Simulation summary

r2SCAN gives Sr3PdP4 in #71 an average QTAIM atomic volume of Sr of 19.8 Å^3, an average QTAIM atomic volume of Pd of 23.4 Å^3 and an average QTAIM atomic volume of P of 28.5 Å^3.
r2SCAN predicts that Yb2FeAl3 in #166 has a R(450 nm) of 54 %, a R(550 nm) of 57 %, a R(633 nm) of 58 % and a R(650 nm) of 58 %.
r2SCAN, at 300 K with vibrations predicts that CaCu2Si in #14 has a mean atomic volume at T = 300 K (r²SCAN, lattice vibrations included) of 16.83 Å³/atom.
r2SCAN+rVV10 gives Nb21S8(110) [I4/m]/CaI2(0001) [P-3m1] (remark: this method failed a lab check: work of separation) an interfacial work of separation of 0.258 J/m^2.